Within r2SCAN with HSE06 band edges, the iron interstitial in rhombohedral AlF3 is found to have a transition level ε(-1/-3) measured from the VBM of 10.40 eV and a transition level ε(-1/-3) measured down from the CBM of 0.11 eV.

Within HSE06, Ga3SiCN3 in P3m1 is found to have a computed energy gap of 3.48 eV.

Within HSE06, the ruthenium interstitial in amorphous Hf16.67Si16.67O66.67 (at.%) (mean across sites) (remark: this method missed its lab check; a learned potential made the glass; often inside a band) is found to have a vertical defect level above Ev, charge state +2 to +3 of 0.14 eV and an EC − Et, vertical transition +2 → +3 of 5.80 eV.

RhIr2Sn4 in C2/m was studied in r2SCAN, where its N_4d(EF) of Rh in states/(eV·Rh atom) equals 0.31, its N_5d(EF) of Ir in states/(eV·Ir atom) equals 0.41, its N_5s(EF) of Sn in states/(eV·Sn atom) equals 0.043 and its N_5p(EF) of Sn in states/(eV·Sn atom) equals 0.30.